Compound & Space group & System & Functional & Result \\
\hline
VWCr₂ & F4̄3m & - & r2SCAN & convex hull distance ΔE_hull 141 meV atom⁻¹; atomization energy per atom 4.80 eV atom⁻¹; density of states at the Fermi energy 0.78 per eV per atom; γ_band 7.36 mJ/(mol K²); mass density 10.5 g/cm³; ΔEf with SOC 0.107 eV atom⁻¹ \\
B2 YbCd & - & - & r2SCAN & constant-volume heat capacity at 50 K 33.4 J/(mol K); constant-volume heat capacity at 100 K 44.8 J/(mol K); constant-volume heat capacity at 200 K 48.6 J/(mol K); constant-volume heat capacity at 298 K 49.2 J/(mol K); constant-volume heat capacity at 600 K 49.8 J/(mol K); constant-volume heat capacity at 1000 K 49.8 J/(mol K) \\
RhNiAl2 & Fm-3m & - & PBEsol+DMFT & γ 6.120 mJ/(mol K²) \\
Co4Pt3 & I4/mmm & (101) surface, 7.9 Å film & PBEsol+DMFT & γ 187.74 mJ/(mol K²) \\
Rb₂CuNi₃F₁₂ & R3̄m & - & r²SCAN+U & convex hull distance ΔE_hull 1 meV atom⁻¹; density of states at the Fermi energy 0.03 per eV per atom; γ_band 1.3 mJ/(mol K²); mass density 4.13 g/cm³ \\
Ba₂Zn₄Al₃Sn & P4̄m2 & - & r2SCAN & convex hull distance ΔE_hull 74 meV atom⁻¹; atomization energy per atom 2.69 eV atom⁻¹; density of states at the Fermi energy 0.40 per eV per atom; γ_band 9.4 mJ/(mol K²); mass density 5.26 g/cm³; ΔEf with SOC -0.293 eV atom⁻¹ \\
VS2 & Fmm2 & - & PBEsol+DMFT & γ 11.265 mJ/(mol K²) \\
GeTeS & P2₁/c & - & r²SCAN+D4, harmonic & band-edge frequency ratio f_upper/f_lower of the first phononic bandgap calculated with r2SCAN (1 if no gap exists) 1.25; vibrational zero-point energy at the r²SCAN level 32.5 meV atom⁻¹; phonon entropy at 298 K calculated with r2SCAN 114.0 J/(mol K) \\